Calculated properties

crystal	space group	case	theory	γ_surf [J/m^2]
NdMg5Ni	Cmcm	(010) surface, no spin	r2SCAN meta-GGA	0.98